## Sc2AlP3 [P-6m2, #187]
vdW-DF-cx results
unit cell volume: 108.9 Å³
number of atoms in the cell: 6

## LiZrIrSi [F-43m, #216]
MACE-MPA-0 (machine-learned potential) results
unit cell volume (Z = 4): 237.3 Å³
volume per atom: 14.83 Å³

## EuH2SiO4 [I-42d]
r2SCAN results
unit cell volume (Z = 4): 338.6 Å³

## AcNbO4 [I4_1/a, #88]
r2SCAN results
unit cell volume (24 atoms): 367.2 Å³
volume per atom: 15.30 Å³

## LiAuSn [P6_3/mmc, #194]
MACE-MPA-0 (machine-learned potential) results
unit cell volume (Z = 2): 117.8 Å³
volume per atom: 19.63 Å³

## Mg2Ru3IrSi2 [P-4m2, #115]
r2SCAN results
unit cell volume (8 atoms): 105.4 Å³

## Y2CuGa8 [P4/mmm, #123]
PBE results
unit cell volume: 208.4 Å³
number of atoms in the cell: 11
volume per atom: 18.94 Å³

## HgGaAlSiAs4 [I-4]
HSE06 results
unit cell volume (16 atoms): 374.2 Å³
volume per atom: 23.39 Å³

## Ta6PbSn [Pm-3, #200]
PET-OMAD-S (machine-learned potential) results
unit cell volume (8 atoms): 147.0 Å³
volume per atom: 18.38 Å³

## Cs2ZnSbH [P2_1/m, #11]
r2SCAN results
unit cell volume: 361.8 Å³
number of formula units Z: 2
volume per atom: 36.18 Å³

## Ba2Fe2Ge2N [C2/m, #12]
r2SCAN results
unit cell volume: 313.3 Å³
number of atoms in the cell: 14

## YW4B [C2/m, #12]
r2SCAN results
unit cell volume (Z = 24): 2349 Å³
volume per atom: 16.31 Å³

## Zn3WN4 [Pmn21]
PET-OMat-S (machine-learned potential) results
unit cell volume (16 atoms): 201.7 Å³
volume per atom: 12.61 Å³

## InGa3Al4N8 [R3m, #160]
MACE-MPA-0 (machine-learned potential) results
unit cell volume (hexagonal axes, 48 atoms): 558.2 Å³
volume per atom: 11.63 Å³

## CaC2 [I4/mmm, #139]
r2SCAN results
unit cell volume: 95.58 Å³
number of atoms in the cell: 6
volume per atom: 15.93 Å³

## Bi2SbS4 [Imma, #74]
PET-OMat-S (machine-learned potential) results
unit cell volume: 759.4 Å³
number of atoms in the cell: 28
volume per atom: 27.12 Å³

## Ti6RhGe [F4132]
PBEsol results
unit cell volume: 982.4 Å³
number of formula units Z: 8

## Gd5AsSb4 [I4/mmm, #139]
MACE-MPA-0 (machine-learned potential) results
unit cell volume: 596.3 Å³
number of atoms in the cell: 20
volume per atom: 29.81 Å³

## Ba2AgZn3Bi4 [P-4m2]
r2SCAN+rVV10 results
unit cell volume (Z = 1): 282.9 Å³

## Zn4RhCu [I4/mmm, #139]
HSE06 results
unit cell volume (Z = 2): 199.1 Å³

## TaGa3 [I4/mmm]
vdW-DF-cx results
unit cell volume: 124.3 Å³
number of atoms in the cell: 8
volume per atom: 15.54 Å³

## Na2Ni2B2O7 [Cc, #9]
PBE+U results
unit cell volume: 638.6 Å³
number of atoms in the cell: 52
volume per atom: 12.28 Å³

## rutile MgF2 [P42/mnm]
MACE-MPA-0 (machine-learned potential) results
unit cell volume: 68.53 Å³
number of atoms in the cell: 6

## CaMnHf2Se6 [Fdd2, #43]
r2SCAN results
unit cell volume (Z = 8): 2053 Å³